| compound | symmetry | functional | remark | Pockels coefficient (r42) [pm/V] | Pockels coefficient (r23) [pm/V] | Pockels coefficient (r53) [pm/V] | Pockels coefficient (r31) [pm/V] | Pockels coefficient (r11) [pm/V] | Pockels coefficient (r62) [pm/V] |
|---|---|---|---|---|---|---|---|---|---|
| AsIn$_{3}$Se$_{2}$Te | Cm | r²SCAN and r²SCAN+rVV10 | signs depend on the cell's orientation | 7.43 | 5.48 | 3.53 | 3.09 | -2.55 | 2.42 |